Calculated properties

Formula; Symmetry; System; Theory; Remark; Result; lab value
reidite (ZrSiO₄); -; N_O, growth conditions giving the lowest defect formation energy; r2SCAN with HSE06 band edges; further charges may be stable; "formation energy at the VBM for charge state +3 -1.28 eV; formation energy at the VBM for charge state +1 0.94 eV; formation energy at the VBM for charge state 0 2.24 eV; formation energy at the VBM for charge state -1 4.80 eV"; -
C₇H₄Cl₂O; P2₁; external pressure of 4 GPa; DSH; -; calculated E_g 4.71 eV; -
Gd₂O₂Te; I4/mmm; -; r2SCAN and PBEsol; -; "vibrational frequency with the highest IR intensity 342 1/cm; integrated intensity of the strongest infrared absorption band 2683 km/mol; total IR intensity 4183 km/mol; highest polar longitudinal optical phonon frequency 527 1/cm"; -
K₄MgPu₃O₁₂; Im-3m; -; r2SCAN; -; magnetisation μ_0M 0.24 T; -
amorphous 81SiO₂-19ZrO₂ (mol%); -; -; r2SCAN with HSE06's shift; a learned potential made the glass; "calculated optical band gap E_g from the Tauc plot 6.050 eV; n(633 nm) 1.587"; -
Na₃Nd(BO₃)₂; P2₁/c; -; HSE06; 4f levels left out; calculated minimum direct band gap 5.64 eV; -
Sr₃In₂P₄; C2/c; -; r2SCAN; -; highest principal lattice thermal conductivity (LTC) at room temperature from an r2SCAN phonon BTE calculation 1.34 W/(m K); -
Ag₂BeSiTe₄; I-4; -; Boltzmann equation in r2SCAN; -; "ratio of coherence conductivity κ_c to total lattice thermal conductivity κ_L at room temperature (BTE with the r2SCAN functional) 5.81 %; ratio of largest to smallest principal lattice thermal conductivity at room temperature from the phonon Boltzmann equation at the r²SCAN level 1.17; lattice thermal conductivity along the least conductive direction at room temperature (BTE, r2SCAN) 1.42 W/(m K); r2SCAN BTE mode-averaged phonon linewidth normalized by frequency at room temperature 2.76 %; isotropic average of the lattice thermal conductivity tensor at room temperature (Boltzmann transport, r2SCAN meta-GGA) 1.58 W/(m K)"; -
Na₂Ti₃O₇; P2₁/m; -; r2SCAN+U; -; calculated minimum direct band gap 3.75 eV; optical gap 3.7 eV (pristine, undoped, UV-vis diffuse reflectance)
Sc₂InSe₄; Cmcm; -; HSE06; -; calculated E_g 0.00 eV; -
Zr₂NbSn; P4/mmm; -; r2SCAN; -; density of states at the Fermi level with spin-orbit coupling 0.65 per eV per atom; -
Rb₃U₂NpS₆; C2/m; -; r2SCAN+rVV10; -; enthalpy of formation -1.81 eV atom⁻¹; -
YRhIr2B; P4/mmm; -; r2SCAN; -; "reflectance at 450 nm 54 %; reflectance at 550 nm 50 %; reflectance at 633 nm 52 %; reflectance at 650 nm 52 %"; -
Cd₅ZnO₆; C2/m; conduction electrons; HSE06+SOC; -; "S (600 K, doping 1e+18 cm⁻³) -360 μV K⁻¹; S (600 K, doping 1e+19 cm⁻³) -175 μV K⁻¹; S (600 K, doping 1e+20 cm⁻³) -53 μV K⁻¹"; -
PtAu₂Bi₆; P-31m; -; r2SCAN+rVV10; -; "unscreened free-carrier plasma energy ħω_p 4.51 eV; minimum unscreened plasma energy over polarizations 4.24 eV; lowest plasmon energy 10.35 eV; LSPR quality factor −ε′/ε″ (λ = 633 nm) 0.69; solar energy absorption of an opaque layer 28 %; visible light transmittance of a 10 nm film 19 %"; -
CoFe₂S₃; Pmmn; (001) facet; r2SCAN; -; E_surf 0.05 J/m2; -
Sc₆Ni₂Pt; Immm; -; r2SCAN; -; "occupation n_3d per Sc atom 1.9; occupied Sc 3d band centre relative to E_F -1.55 eV; occupation n_3d per Ni atom 8.9; occupied Ni 3d band centre relative to E_F -2.30 eV; occupation n_5d per Pt atom 9.0; occupied Pt 5d band centre relative to E_F -3.80 eV"; -
AuAg₂In; P4/mmm; -; LDA; -; average volume per atom 17.0 Å³/atom; -
cadmium selenide/AlₓGa₁₋ₓSb (x = 0.3125) heterojunction on GaSb(110); -; -; HSE06+SOC; this method failed a lab check: barrier for electrons; ΔE_c (Al₀.₃₁₂₅Ga₀.₆₈₇₅Sb relative to CdSe) 1.001 eV; -
RbScO₂; P6₃/mmc; -; diffusion Monte Carlo on cohesion (with LDA's fixed nodes, against r2SCAN); -; DMC correction to the cohesive energy -0.02 eV atom⁻¹; -
MgGeN₂; I-42d; -; r2SCAN; -; total magnetic moment per atom 0.00 μB/atom; -
CuSn₂; I4/mcm; -; r2SCAN; -; "bare plasma frequency ω_pl 7.68 eV; rms electron group velocity at E_F 11.3 ×10⁵ m/s; ρλ 9.79 ×10⁻¹⁶ Ω m²; minimum unscreened plasma frequency 7.54 eV; plasma frequency along the direction where it is highest 7.74 eV; ρ × λ (best axis) 9.56 ×10⁻¹⁶ Ω m²"; -
Na₃SbO₃; I-43m; Cl_O, growth conditions giving the lowest defect formation energy; r2SCAN with HSE06 band edges; -; defect formation energy with E_F halfway between the VBM and CBM 2.16 eV; -
Fe₆AlGe; P4/mmm; -; r2SCAN; -; "average Bader volume per Fe atom 12.5 Å^3; average Bader volume per Al atom 7.1 Å^3; average Bader volume per Ge atom 14.7 Å^3"; -